First-principles data

Formula; Symmetry; System; Functional; Remark; Result
monoclinic Zn4Ni5Te3O18; C2/c, No. 15; -; r2SCAN+U; -; magnitude of ms(Ni) with SOC 1.69 μ_B
cubic BaRhZn3; Pm-3m, No. 221; -; r²SCAN; -; "interband contribution to ε2 at 3 eV 11; interband contribution to ε2 at 5 eV 5.7"
Pt3TeS4Se; -; point defect V_S× (site 2 of 2) in a sheet, 36-atom cell, from the pure elements; rev-vdW-DF2; doubtful: it includes the strain energy of another functional's geometry; ΔEf 1.91 eV
tetragonal CS2; P4_2/mnm, No. 136; at 1.5 GPa; rVV10; -; atomic volume 22.5 Å³ per atom
triclinic CuWO4; P-1; (001) surface, ending in O over CuO; r²SCAN; -; Cu magnetic moment (topmost sites, within atomic spheres) 0.66 μ_B
tetragonal V4Co5Bi5; I-4, No. 82; -; PET-OMat-S (machine-learned potential); -; "polycrystalline shear modulus in the Voigt-Reuss-Hill approximation 45.80 GPa; E_VRH 118.5 GPa; elastic constant C11 158.4 GPa; elastic constant C12 67.46 GPa; elastic constant C13 59.16 GPa; elastic constant C33 175.5 GPa"
Sr2SeS; R3m; -; r2SCAN+rVV10; -; "Vzz at the Se nucleus 1.35 ×10²¹ V/m²; quadrupole asymmetry parameter for selenium 0.00; Vzz at the S nucleus -0.95 ×10²¹ V/m²; quadrupole asymmetry parameter for sulfur 0.00; S NQCC (absolute value) 1.60 MHz; frequency of the uppermost S NQR line 0.801 MHz"
tetragonal TiTaRhPt; I-4m2, No. 119; -; r²SCAN; -; product of resistivity and electron mean free path along the least favourable axis 12.1 ×10⁻¹⁶ Ω m²
orthorhombic La5YMg6; Cmmm, No. 65; -; r²SCAN; -; "mean Bader basin volume V_Bader of La 32.8 Å3; mean Bader basin volume V_Bader of Y 25.2 Å3; mean Bader basin volume V_Bader of Mg 30.3 Å3"
film of orthorhombic Sr2Nb2O7(010) on tetragonal InGaAs2(100) [zincblende (110)]; -; -; r2SCAN+rVV10; -; "work of interfacial separation 0.801 J/m2; shortest distance across the interface 2.32 Å; interfacial dipole -1.44 eV"
tetragonal NaBiWO4(SO4); I-4, No. 82; -; HSE06; -; "calculated min. direct gap 5.23 eV; calculated band gap including spin-orbit coupling 4.18 eV; calculated direct band gap with SOC 4.29 eV"
triclinic AgMn(SeO4)2; P-1, No. 2; -; r²SCAN; -; "Vzz at the Ag nucleus 4.25 ×10²¹ V/m²; quadrupole asymmetry parameter for silver 0.53; Vzz at the Mn nucleus -4.94 ×10²¹ V/m²; quadrupole asymmetry parameter for manganese 0.13; Mn NQCC (absolute value) 39.4 MHz; frequency of the uppermost Mn NQR line 11.8 MHz"
tetragonal Ti4CuAg; P4/mmm, No. 123; -; r²SCAN; -; "spectral reflectance R(λ) at 450 nm 58 %; spectral reflectance R(λ) at 550 nm 62 %; spectral reflectance R(λ) at 633 nm 61 %; spectral reflectance R(λ) at 650 nm 61 %"
Fr2SrF4; I4/mmm; -; HSE06; -; "calculated min. direct gap 7.17 eV; calculated band gap including spin-orbit coupling 6.88 eV; calculated direct band gap with SOC 7.02 eV"
hexagonal Li2BaSiO4; P6_3cm, No. 185; -; r²SCAN; -; "electron Fröhlich coupling constant 3.53; Eb (electron polaron) 165 meV; electron polaron effective mass 1.1 mₑ; averaged LO-phonon energy ELO 44 meV"
orthorhombic SrGe2O5; Cmce, No. 64; -; HSE06; -; atomic volume 11.5 Å³ per atom